Computed values

crystal & symmetry & method & remark & result \\
\hline
Ag$_{16}$In$_{15}$TaTe$_{24}$Se$_{8}$ & P1 & r2SCAN+rVV10 & the magnetic order is undecided & magnetic moment per formula unit 1.97 μB \\
CoNi3Al4 & P4/mmm & HSE06 & other calculations of this phase find no net moment & total magnetic moment 1.78 μB/formula unit \\
cubic Laves phase LuFe$_{2}$ & - & HSE06 & - & net magnetic moment 4.4 μB per formula unit \\
Ba2GaO3 & Cmc21 & r²SCAN & the magnetic order is undecided & net magnetic moment per formula unit 0.50 μB \\
η-Mn$_{3}$N$_{2}$ & - & HSE06 & not the ground state & net magnetic moment per formula unit 11.72 μB \\
Co$_{3}$B$_{2}$ & Imma & PBEsol & - & magnetic moment 0.26 μB/formula unit \\
wolframite-type NiMoO4 & P2/c & HSE06 & other calculations of this phase find no net moment & total spin moment 2.00 μB/formula unit \\
SrCuIn$_{4}$ & Cmcm & r²SCAN & - & net magnetic moment per formula unit 0.00 μB \\
TaW$_{3}$B$_{4}$ & Pm & r²SCAN & - & net magnetic moment per formula unit 0.00 μB \\
NdYN$_{2}$ & Pna2$_{1}$ & r²SCAN & 4f moments left out & total spin moment 0.00 μB per formula unit \\
MnSn & P213 & LDA & another spin order may be lower & magnetic moment per formula unit 3.21 μB \\
Ca$_{13}$Ni$_{2}$Zn$_{4}$ & Immm & r²SCAN & - & total magnetic moment 0.00 μB/formula unit \\
ScRhTe & F-43m & r2SCAN+rVV10 & - & magnetic moment per formula unit 0.00 μB \\
Ta$_{4}$FeTe$_{4}$Se$_{4}$ & F$\bar{4}$3m & PBE & not the ground state & magnetic moment 4.05 μB per formula unit \\
B$_{18}$C$_{3}$Tm & C2/c, no. 15 & r²SCAN & 4f moments left out & magnetic moment 0.00 μB per formula unit \\
Co$_{2}$TlSe$_{2}$ & I4/mmm & LDA & other calculations of this phase find no net moment & net moment 1.40 μB per formula unit \\
CoAl2SO8 & Cmmm & PBEsol+SOC & another spin order may be lower & magnetic moment per formula unit 0.99 μB \\
ScMoN$_{2}$ & Pnma & revTPSS & - & net magnetic moment 0.00 μB/formula unit \\
Ni$_{9}$InSn$_{2}$ & P4/mmm & r²SCAN & - & total magnetic moment per formula unit 1.25 μB \\
Rb$_{2}$CaUSe$_{4}$ & P2/m & r2SCAN+rVV10 & - & magnetic moment 2.0 μB/formula unit \\
Na$_{2}$Zn$_{2}$W$_{2}$O$_{9}$ & P$\bar{3}$c1 & HSE06 & - & net moment 0.00 μB per formula unit \\
Sr$_{8}$Ca$_{15}$MgSb$_{16}$ & Cm & HSEsol & - & total spin moment 0.00 μB/formula unit \\
Fe$_{2}$NiPd & I$\bar{4}$m2 & r²SCAN & - & total spin moment 7.3 μB per formula unit \\
RbScCl3 & P63/mmc & r²SCAN & - & magnetic moment 0.2 μB per formula unit \\